Simulation summary

MACE-MPA-0+D3(BJ) (machine-learned potential) run on tetragonal HfZr₂GeO₈ [P-4m2] finished: unit-cell volume (Z = 1) = 133.4 Å³, volume per atom = 11.12 Å³
DFT-r2SCAN run on rhombohedral Li₃MnNp₃Se₈ [R-3m] finished: unit-cell volume (hexagonal axes, 45 atoms) = 1109 Å³
DFT-r2SCAN run on ErMoO4Cl [C2/m] finished: unit-cell volume = 470.7 Å³, number of formula units Z = 4
DFT-PBEsol run on cubic ordered Cd₀.₅Zn₀.₅Ga₂O₄ [F-43m] finished: unit-cell volume (56 atoms) = 614.8 Å³
r²SCAN+rVV10 run on tetragonal K₂TlCuCl₆ [I4/m] finished: unit-cell volume (Z = 2) = 505.4 Å³
DFT-PBE run on Cs2LiAlSb2 [Ibam] finished: unit-cell volume (Z = 4) = 862.8 Å³
DFT-r2SCAN run on hexagonal Y₃NiPdCuAl₃ [P-6] finished: unit-cell volume = 171.0 Å³, number of atoms in the cell = 9
rev-vdW-DF2 run on tetragonal RbNaCaH₄ [I4mm] finished: unit-cell volume (Z = 2) = 262.2 Å³